Simulation summary

* Y4AsTe3 in Cmmm: PET-OMAD-S (machine-learned potential) conventional cell volume (Z = 2) 431.9 Å³, volume per atom 26.99 Å³
* UAsS in I4/mmm, tetragonal: HSE (remark: doubtful) unit cell volume (12 atoms) 258.0 Å³, volume per atom 21.50 Å³
* CsMnHfF7 (cesium manganese hafnium fluoride) in Cmcm, orthorhombic: PBE+U unit cell volume 650.4 Å³, number of atoms in the cell 40, volume per atom 16.26 Å³
* La-Nb-Sn compound LaNbSn2 in Cmcm, orthorhombic: r²SCAN unit-cell volume (Z = 40) 4286 Å³
* Au-Pd-In-Sn compound AuPd2InSn4 in P-3m1, trigonal: MACE-MPA-0 (machine-learned potential) unit cell volume (Z = 1) 187.1 Å³
* Cd2MgWO6 (cadmium magnesium tungsten oxide) in P21/c, monoclinic: SevenNet-l3i5 (machine-learned potential) conventional cell volume (20 atoms) 240.4 Å³
* Li-Ti-Ir-Sn compound LiTiIrSn in F-43m, cubic: BLYP volume of the conventional unit cell (16 atoms) 263.3 Å³
* CuBiSF2 in Cmcm: r²SCAN conventional cell volume (Z = 4) 353.8 Å³
* Ac2SeF4 in R-3m, rhombohedral: r²SCAN unit cell volume (hexagonal axes, 21 atoms) 388.5 Å³
* Ag2Pb3Se4 (silver lead selenide) in R-3m, rhombohedral: r2SCAN+rVV10 conventional cell volume (hexagonal axes, Z = 3) 707.4 Å³
* InPb2BiO6 (indium lead bismuth oxide) in Fm-3m, cubic: GGA-PBE cell volume V (Z = 4) 605.8 Å³, volume per atom 15.15 Å³
* ordered AlSe0.75S0.25 in P3m1, trigonal: r2SCAN+rVV10 cell volume V 193.5 Å³, number of atoms in the cell 8, volume per atom 24.18 Å³